ordered Ta1.5Nb1.5Ir [R32]
functional: r2SCAN
states at Fermi level with spin-orbit coupling: 0.41 per eV per atom
cohesive energy with spin-orbit coupling: 7.33 eV/atom